crystal & symmetry & method & powder d$_{eff}$ [pm/V] & maximum SHG coefficient d for parallel pump and harmonic polarizations [pm/V] & Miller's delta [pm/V] \\
\hline
γ-aluminum oxyhydroxide & Cmc2$_1$ & r²SCAN & 0.65 & 1.15 & 0.123 \\